Calculated properties

1. La<sub>2</sub>PdZn<sub>3</sub>Ga<sub>4</sub> [P-4m2]: DFT-r2SCAN real part of the dielectric function at 633 nm -6.1, imaginary part of the relative permittivity at 633 nm 23